Calculated properties

[r2SCAN meta-GGA] H12CuPbN2O6 (P-1, No. 2) (remark: another spin order may be lower): magnetic moment = 1.00 μB/formula unit
[r2SCAN+U] Ag3UBr2F6 (C2/m): total spin moment = 1.00 μB/formula unit
[r2SCAN+rVV10] Cs2MgMn2Te4 (P4_2/nnm, No. 134): magnetic moment = 0.00 μB per formula unit
[r2SCAN meta-GGA] BaCa2RhO5 (Immm, No. 71): total spin moment = 0.00 μB per formula unit
[HSE06 hybrid DFT] SrZn2OS2 (Pmn2_1, No. 31): magnetic moment per formula unit = 0.00 μB
[HSE06+D3] ScSbPo3 (R3m, No. 160): net moment = 0.00 μB/formula unit
[r2SCAN+U] CoNbF6 (P-1, No. 2) (remark: the magnetic order is undecided): total magnetic moment = 2.0 μB/formula unit
[HSEsol] Mg11GeTe8Se4 (P1, No. 1): total moment μ_tot = 0.00 μB per formula unit
[r2SCAN meta-GGA] MnFeNi4Ga2 (R-3m, No. 166): net magnetic moment = 8.62 μB/formula unit
[r2SCAN+U] Mn2Cr5SbO12 (P-1, No. 2): magnetic moment per formula unit = 0.00 μB
[r2SCAN meta-GGA] CuMgP4O12 (C2/c, No. 15): total moment μ_tot = 1.00 μB per formula unit
[r2SCAN meta-GGA] Nd2Ni4AlSi3 (P-4m2) (remark: another spin order may be lower): total moment μ_tot = 6.55 μB per formula unit